Computed values

tetragonal Al2InPd3 (space group No. 123)
functional: DFT-r2SCAN
unscreened Drude ħω_p: 7.24 eV
lowest of the three principal unscreened plasma energies: 5.80 eV
lowest plasmon energy: 15.22 eV
plasmonic figure of merit −ε′/ε″ at 633 nm: 1.1
solar absorptivity of the opaque material: 31 %
daylight transmission at 10 nm thickness: 52 %